{"compound": "IrSn3S8", "space_group": "C2/m, #12", "method": "r2SCAN+rVV10", "shortest Ir–S distance [Å]": 2.37, "shortest Sn–S distance [Å]": 2.56}
{"compound": "AlMnNa2S4", "space_group": "I-4, #82", "method": "r²SCAN", "shortest Al–S distance [Å]": 2.26, "shortest Mn–S distance [Å]": 2.29, "shortest Na–S distance [Å]": 2.74}
{"compound": "ScTiCo2", "space_group": "P4/mmm", "method": "r²SCAN", "shortest Ti–Co distance [Å]": 2.57, "shortest Sc–Co distance [Å]": 2.74}
{"compound": "BaRh6Ga12", "space_group": "R-3m", "method": "r²SCAN", "shortest Rh–Ga distance [Å]": 2.48, "shortest Ba–Ga distance [Å]": 3.35}
{"compound": "Pt2ScY", "space_group": "P4/mmm, #123", "method": "r²SCAN", "shortest Sc–Pt distance [Å]": 2.84, "shortest Y–Pt distance [Å]": 3.03}
{"compound": "Fe2Fr2Cl7", "space_group": "Cm, #8", "method": "r2SCAN+U+rVV10", "shortest Fe–Cl distance [Å]": 2.20, "shortest Fr–Cl distance [Å]": 3.55}
{"compound": "PdIrSrGe2", "space_group": "P4/nmm, #129", "method": "r²SCAN", "shortest Ir–Ge distance [Å]": 2.44, "shortest Pd–Ge distance [Å]": 2.55, "shortest Sr–Ge distance [Å]": 3.29}
{"compound": "GaRh2Sc", "space_group": "P4/mmm, #123", "method": "r²SCAN", "shortest Rh–Ga distance [Å]": 2.68, "shortest Sc–Rh distance [Å]": 2.68}
{"compound": "Al3CdLi4", "space_group": "P-4m2, #115", "method": "r²SCAN", "nearest-neighbour spacing d(Al–Al) [Å]": 2.75, "shortest Li–Al distance [Å]": 2.75, "shortest Li–Cd distance [Å]": 2.77, "nearest-neighbour spacing d(Li–Li) [Å]": 2.77}
{"compound": "Ge3As2P", "space_group": "C2/m, #12", "method": "r2SCAN+rVV10", "shortest Ge–P distance [Å]": 2.34, "shortest Ge–As distance [Å]": 2.44}
{"compound": "Sn3BiTe6", "space_group": "P21/m, #11", "method": "r2SCAN+rVV10", "shortest Sn–Te distance [Å]": 2.92, "shortest Bi–Te distance [Å]": 3.04}
{"compound": "RhNiAg2F8", "space_group": "P2/m, #10", "method": "r²SCAN", "shortest Ni–F distance [Å]": 1.89, "shortest Rh–F distance [Å]": 1.97, "shortest Ag–F distance [Å]": 2.25}
{"compound": "Ni9V2Si", "space_group": "P4/mmm, #123", "method": "r²SCAN", "nearest-neighbour spacing d(Ni–Ni) [Å]": 2.46, "shortest Ni–Si distance [Å]": 2.46, "shortest V–Ni distance [Å]": 2.47}
{"compound": "Be2MgCs2S4", "space_group": "C2/m, #12", "method": "r²SCAN", "shortest Be–S distance [Å]": 2.07, "shortest Mg–S distance [Å]": 2.57, "shortest Cs–S distance [Å]": 3.44}
{"compound": "C13H32Br2N2O2", "space_group": "P1", "method": "r2SCAN+rVV10", "shortest H–O distance [Å]": 0.97, "shortest C–H distance [Å]": 1.09, "shortest C–N distance [Å]": 1.49, "shortest H–Br distance [Å]": 2.27}
{"compound": "TiIr4Al5", "space_group": "P4/mmm", "method": "r²SCAN", "shortest Ir–Al distance [Å]": 2.58, "shortest Ti–Al distance [Å]": 2.83}